Mn3FeB4(100) surface in Pm, MnB-terminated, with FeB beneath | r2SCAN meta-GGA | WF: 4.6 eV